Computed values

Calculations on SrCa4Al5Sn [P-6m2] with DFT-r2SCAN yield a shear modulus of 25.5 GPa, a Young's modulus of 64.0 GPa, a Poisson ratio of 0.25, a density of 2.89 g/cm³, a hydrostatic bulk modulus of 43.3 GPa and a universal anisotropy index of 0.12.
Calculations on UMoO₆ [#14] with DFT-r2SCAN yield a shear modulus of 19.4 GPa, a Young's modulus of 43.0 GPa, a Poisson ratio of 0.11, a density of 5.37 g/cm³, a hydrostatic bulk modulus of 13.2 GPa and a universal anisotropy index of 3.0.
Calculations on Tm₂B₅C [#26] with DFT-PBEsol yield a shear modulus of 133 GPa and a Young's modulus of 320 GPa.
With DFT-r2SCAN, we obtain for Ba₂WO₅ [#62] a shear modulus of 47.8 GPa, a Young's modulus of 122 GPa, a Poisson ratio of 0.27, a density of 7.28 g/cm³, a hydrostatic bulk modulus of 89.1 GPa and a universal anisotropy index of 0.13.
With DFT-r2SCAN, we obtain for Au₂MnSn [#123] a shear modulus of 17.2 GPa, a Young's modulus of 48.9 GPa, a Poisson ratio of 0.42, a density of 12.5 g/cm³, a hydrostatic bulk modulus of 100 GPa and a universal anisotropy index of 3.5.
Calculations on YAg₆Zn₆ [#71] with DFT-r2SCAN yield a shear modulus of 30.0 GPa, a Young's modulus of 81.9 GPa, a Poisson ratio of 0.36, a density of 8.70 g/cm³, a hydrostatic bulk modulus of 99.8 GPa and a universal anisotropy index of 0.70.
With DFT-r2SCAN, we obtain for SrPd2GeP [I4mm] a shear modulus of 44.9 GPa, a Young's modulus of 117 GPa, a Poisson ratio of 0.30, a density of 7.17 g/cm³, a hydrostatic bulk modulus of 98.8 GPa and a universal anisotropy index of 0.46.
Calculations on Mn2CoGa [Imm2] with DFT-r2SCAN yield a shear modulus of 78 GPa and a Young's modulus of 190 GPa.
Calculations on KSi₂P₃ [#15] with DFT-r2SCAN yield a shear modulus of 26.4 GPa, a Young's modulus of 66.4 GPa, a Poisson ratio of 0.26, a density of 2.30 g/cm³, a hydrostatic bulk modulus of 44.6 GPa and a universal anisotropy index of 1.8.
Calculations on SbAsSe₃ [#14] with DFT-r2SCAN yield a shear modulus of 9 GPa and a Young's modulus of 22 GPa.
With r2SCAN+rVV10, we obtain for SrAl₂Te₄ [#97] a shear modulus of 18.1 GPa, a Young's modulus of 45.0 GPa, a Poisson ratio of 0.24, a density of 4.69 g/cm³, a hydrostatic bulk modulus of 28.4 GPa and a universal anisotropy index of 0.72.
With DFT-r2SCAN, we obtain for BaLa₂In₃ [#123] a shear modulus of 18.6 GPa, a Young's modulus of 48.3 GPa, a Poisson ratio of 0.30, a density of 6.29 g/cm³, a hydrostatic bulk modulus of 39.8 GPa and a universal anisotropy index of 2.5.